| formula | symmetry | method | result |
|---|---|---|---|
| Rb2GeP2 | Ibam | r2SCAN+rVV10 | occupied P 3p band center relative to the valence band maximum -1.93 eV |
| TlBa2InI6 | R3 | r2SCAN+rVV10 | occupied In 5s band center relative to the valence band maximum -2.60 eV; indium 5p occupation number per atom 1.0; iodine 5p occupation number per atom 5.6; occupied I 5p band center relative to the valence band maximum -1.93 eV |
| In4CrCl6 | P4/mnc | r2SCAN+U+rVV10 | occupied Cl 3p band center relative to the valence band maximum -3.79 eV |
| CsCeIn2Cl6 | R3 | r2SCAN+U | occupied In 5s band center relative to the valence band maximum -2.47 eV; indium 5p occupation number per atom 0.7; chlorine 3p occupation number per atom 5.5; occupied Cl 3p band center relative to the valence band maximum -2.95 eV |